Bi₂SbTe₃ (P3̄m1), Sb-121 Moessbauer spectrometry
functional: r2SCAN+rVV10
isomer shift at Sb nuclei (InSb standard): -6.21 mm/s
η of the EFG at Sb: 0.00

Cs2PtSb2 (Cmcm), 121Sb Mössbauer spectrum
functional: r2SCAN+rVV10
isomer shift at Sb nuclei (InSb standard): 0.03 mm/s
Mössbauer quadrupole coupling of antimony: -9.79 mm/s
electric field gradient Vzz at Sb: 22.3 ×10²¹ V/m²
η of the EFG at Sb: 0.26

ScRu₂Sb (Fm3̄m), Sb-121 Moessbauer spectrometry
functional: DFT-r2SCAN
isomer shift at Sb nuclei (InSb standard): 3.62 mm/s
Mössbauer quadrupole coupling of antimony: 0.00 mm/s

Au₃Sb₂ (R3̄m), Sb-121 Moessbauer spectrometry
functional: DFT-r2SCAN
isomer shift at Sb nuclei (InSb standard): -2.11 mm/s
Mössbauer quadrupole coupling of antimony: 0.88 mm/s
electric field gradient Vzz at Sb: -2.00 ×10²¹ V/m²
η of the EFG at Sb: 0.00

BaAg₆Sb₂ (P4/mmm), Sb-121 Moessbauer spectrometry
functional: DFT-r2SCAN
isomer shift at Sb nuclei (InSb standard): -0.12 mm/s
Mössbauer quadrupole coupling of antimony: -10.98 mm/s
electric field gradient Vzz at Sb: 25.1 ×10²¹ V/m²
η of the EFG at Sb: 0.00

NaGd3Ti2Sb2O14 (C2/m), 121Sb Mössbauer spectrum
functional: DFT-r2SCAN
isomer shift at Sb nuclei (InSb standard): 8.34 mm/s
Mössbauer quadrupole coupling of antimony: 3.16 mm/s
electric field gradient Vzz at Sb: -7.22 ×10²¹ V/m²
η of the EFG at Sb: 0.81

Ca5Sn2Sb (I4/mcm), 121Sb Mössbauer spectrum
functional: DFT-r2SCAN
isomer shift at Sb nuclei (InSb standard): 1.24 mm/s
η of the EFG at Sb: 0.00

Mg₂NiSbO₆ (P2₁/m), Sb-121 Moessbauer spectrometry
functional: DFT-r2SCAN
isomer shift at Sb nuclei (InSb standard): 7.99 mm/s
Mössbauer quadrupole coupling of antimony: -6.15 mm/s
electric field gradient Vzz at Sb: 14.0 ×10²¹ V/m²
η of the EFG at Sb: 0.41

Ti₈Si₂Sb (C2/m), Sb-121 Moessbauer spectrometry
functional: DFT-r2SCAN
isomer shift at Sb nuclei (InSb standard): 2.57 mm/s
Mössbauer quadrupole coupling of antimony: -3.64 mm/s
electric field gradient Vzz at Sb: 8.30 ×10²¹ V/m²
η of the EFG at Sb: 0.80

Rb₄Ag₂BiSb (Amm2), Sb-121 Moessbauer spectrometry
functional: r2SCAN+rVV10
isomer shift at Sb nuclei (InSb standard): 1.02 mm/s
Mössbauer quadrupole coupling of antimony: 4.21 mm/s
electric field gradient Vzz at Sb: -9.60 ×10²¹ V/m²
η of the EFG at Sb: 0.81

GaSb₂O₆ (P4₂/mnm), Sb-121 Moessbauer spectrometry
functional: DFT-r2SCAN
isomer shift at Sb nuclei (InSb standard): 2.56 mm/s
Mössbauer quadrupole coupling of antimony: 1.95 mm/s
electric field gradient Vzz at Sb: 4.45 ×10²¹ V/m²
η of the EFG at Sb: 1